Q: What does r2SCAN+U give for triclinic KPu(SO₄)₂ (No. 2)?
A: The site moments (Pu) is 4.53 μB.

Q: What does r2SCAN+rVV10 give for trigonal RbAgNpBr₆ (No. 163)?
A: The site moments (Np) is 2.98 μB.

Q: What does r2SCAN+U give for double perovskite Y₂NiRuO₆?
A: The site moments (Ni) is 1.64 μB and the site moments (Ru) is -1.07 μB.

Q: What does r2SCAN+U give for tetragonal Ag₂CuMnF₈ (No. 119)?
A: The site moments (Cu) is 0.10 μB and the site moments (Mn) is 3.25 μB.

Task: estimate the r²SCAN result for monoclinic Li₂Mg₃PuO₆ (No. 12).
Answer: site moments (Pu) 3.53 μB

Q: What does r²SCAN give for LiCeZrS4 (Imma)?
A: The site moments (Ce) is 0.94 μB.

Q: What does r2SCAN+U give for Sr5BiNi2O10 (I4/mmm)?
A: The site moments (Ni) is 1.04 μB.

Q: What does r²SCAN give for Ti3Mn2Fe (P4/mmm)?
A: The site moments (Mn) is 2.01 μB and the site moments (Fe) is 1.47 μB.

Task: estimate the r²SCAN result for tetragonal Pd₂RhO₆ (No. 136).
Answer: site moments (Pd) 0.10 μB and site moments (Rh) 0.57 μB

Q: What does r2SCAN+U give for BaMg4Mn6O15 (Im-3m)?
A: The site moments (Mn) is 3.22 μB.

Q: What does r²SCAN give for CoNi9Cu2 (P4/mmm)?
A: The site moments (Co) is 2.11 μB.

Task: estimate the r2SCAN+U result for tetragonal FePdTeO₆ (No. 102).
Answer: site moments (Fe) 3.95 μB and site moments (Pd) -0.51 μB

Q: What does r²SCAN give for CaEu2B10O19 (C2)?
A: The site moments (Eu) is 5.96 μB.

Q: What does r²SCAN give for Cu4MnTe4 (I-42m)?
A: The site moments (Mn) is 4.02 μB and the site moments (Te) is -0.05 μB.

Q: What does r²SCAN give for trigonal Pu₂O₂Se (No. 164)?
A: The site moments (Pu) is 4.35 μB, the site moments (O) is -0.04 μB and the site moments (Se) is -0.05 μB.

Q: What does r²SCAN give for orthorhombic HfCoRhPt (No. 47)?
A: The site moments (Hf) is -0.14 μB, the site moments (Co) is 1.78 μB, the site moments (Rh) is 0.28 μB and the site moments (Pt) is 0.05 μB.